formula	symmetry	functional	E_f [eV atom⁻¹]
ScFe4Zn8	I4/mmm	DFT-r2SCAN	-0.06